Within r2SCAN+rVV10, AlCuSeTe (space group Cc) is found to have a unit-cell volume of 385.1 Å³, a number of atoms in the cell of 16 and a volume per atom of 24.07 Å³.
ordered Ge$_{0.4375}$Si$_{0.5625}$ (space group R3m) was studied in PET-OMAD-S (machine-learned potential), where its cell volume (hexagonal axes) equals 1013 Å³, its number of atoms in the cell equals 48 and its volume per atom equals 21.11 Å³.
LaO$_{3}$Ti (space group P3m1) was studied in PBE, where its cell volume V equals 67.52 Å³ and its number of atoms in the cell equals 5.
Within HSE06, Cu2IrAg (space group P4/mmm) is found to have a volume of the conventional unit cell of 54.56 Å³, a number of formula units Z of 1 and a volume per atom of 13.64 Å³.
As$_{4}$CdIn$_{4}$S (space group R3m) was studied in SevenNet-0 (machine-learned potential), where its conventional cell volume (hexagonal axes) equals 870.6 Å³ and its number of atoms in the cell equals 30.
Ga$_{2}$La (space group P6/mmm) was studied in SG4, where its volume of the unit cell equals 69.09 Å³ and its number of atoms in the cell equals 3.
Within PBEsol, KGaGeS4 (space group I-4) is found to have a conventional cell volume of 356.6 Å³, a number of formula units Z of 2 and a volume per atom of 25.47 Å³.
AsGa$_{5}$N$_{2}$PSb (space group Cm) was studied in PET-MAD-S 1.6 (machine-learned potential), where its unit cell volume equals 359.4 Å³ and its number of formula units Z equals 2.
Ba$_{4}$GaSn$_{8}$TlZn$_{6}$ (space group I$\bar{4}$2m) was studied in PBEsol, where its volume of the unit cell equals 1028 Å³, its number of atoms in the cell equals 40 and its volume per atom equals 25.69 Å³.
Within r2SCAN+rVV10, Ga$_{2}$STe$_{2}$ (space group Cc) is found to have a volume of the conventional unit cell of 567.8 Å³ and a number of formula units Z of 4.
Within MACE-MPA-0 (machine-learned potential), rhombohedral LaGaO3 (space group R-3c) is found to have a volume of the unit cell (hexagonal axes, Z = 6) of 363.9 Å³.
Co$_{3}$Fe$_{2}$Ge (space group P$\bar{3}$m1) was studied in TM, where its unit cell volume (Z = 1) equals 68.01 Å³.
Within r2SCAN+rVV10, Te$_{7}$Y$_{5}$ (space group C2/m) is found to have a volume of the unit cell (Z = 2) of 799.2 Å³.
Fe2Co7Al6 (space group R-3m) was studied in r2SCAN, where its cell volume V (hexagonal axes) equals 537.3 Å³ and its number of atoms in the cell equals 45.
CdI2-type GeI$_{2}$ was studied in r2SCAN0, where its unit cell volume equals 112.4 Å³, its number of formula units Z equals 1 and its volume per atom equals 37.45 Å³.
HfZrSe4 (space group P2/m) was studied in PET-OMat-S+D3(BJ) (machine-learned potential), where its unit cell volume equals 145.9 Å³, its number of atoms in the cell equals 6 and its volume per atom equals 24.32 Å³.
BaCa$_{2}$MgO$_{8}$Si$_{2}$ (space group P$\bar{3}$) was studied in HSE06, where its unit-cell volume (14 atoms) equals 173.7 Å³.
Cu$_{6}$NbTe$_{8}$V (space group P$\bar{4}$m2) was studied in r2SCAN, where its unit cell volume equals 418.3 Å³ and its number of atoms in the cell equals 16.
Within r2SCAN+rVV10, HgO$_{2}$Ra (space group R$\bar{3}$m) is found to have a unit cell volume (hexagonal axes) of 302.8 Å³ and a number of formula units Z of 3.
SSc$_{2}$Y (space group R$\bar{3}$m) was studied in SevenNet-l3i5 (machine-learned potential), where its cell volume (hexagonal axes) equals 287.5 Å³, its number of atoms in the cell equals 12 and its volume per atom equals 23.96 Å³.
Within r2SCAN, Ba$_{2}$InSbTe$_{5}$ (space group Pnma) is found to have a unit cell volume of 1380 Å³ and a number of atoms in the cell of 36.
Within PBEsol, fluorite-type CoSi$_{2}$ is found to have a unit cell volume (12 atoms) of 151.1 Å³.
Rb2VMoF6 (space group Fm-3m) was studied in PBE, where its unit cell volume equals 631.6 Å³, its number of atoms in the cell equals 40 and its volume per atom equals 15.79 Å³.
Within TM, AlGa$_{2}$InSb$_{4}$ (space group I$\bar{4}$2m) is found to have a unit cell volume of 478.4 Å³ and a number of formula units Z of 2.